Task: estimate the PBEsol result for TiNb3W2Al2 (space group I4mm, No. 107).
Answer: unit cell volume (16 atoms) 261.7 Å³

Task: estimate the LDA result for rock-salt ZnS (space group Fm-3m).
Answer: cell volume (Z = 4) 123.2 Å³ and volume per atom 15.40 Å³

Q: What does PBEsol give for Ba2Mg6Si2Ge (space group Amm2)?
A: The cell volume V is 557.5 Å³ and the number of formula units Z is 2.

Q: What does BLYP give for In4AlP4Sb (space group Imm2)?
A: The volume of the conventional unit cell (20 atoms) is 568.2 Å³ and the volume per atom is 28.41 Å³.

Q: What does r2SCAN give for MnP-type NiSi (space group Pnma)?
A: The unit cell volume (8 atoms) is 95.19 Å³.

Q: What does LDA give for ZrTiPbS2 (space group Cmcm, No. 63)?
A: The conventional cell volume is 393.9 Å³ and the number of formula units Z is 4.

Task: estimate the PBE+D3(BJ) result for CuCl2 (space group P4/mmm, No. 123).
Answer: conventional cell volume (Z = 1) 74.89 Å³

Q: What does PBE give for B2Al4AsPSb4 (space group P3m1)?
A: The unit cell volume (12 atoms) is 282.8 Å³.

Task: estimate the GFN1-xTB (tight binding) result for InGaAl2P4 (space group I-4, No. 82).
Answer: unit-cell volume 362.5 Å³ and number of formula units Z 2

Q: What does PET-OMat-S (machine-learned potential) give for HfTiCN (space group R3m, No. 160)?
A: The cell volume V (hexagonal axes) is 265.4 Å³ and the number of formula units Z is 6.

Task: estimate the rev-vdW-DF2 result for Lu2Se2S (space group R-3m, No. 166).
Answer: unit cell volume (hexagonal axes, Z = 3) 380.4 Å³ and volume per atom 25.36 Å³

Q: What does r2SCAN give for NaLi2CrF6 (space group R-3, No. 148)?
A: The volume of the conventional unit cell (hexagonal axes, Z = 3) is 327.2 Å³.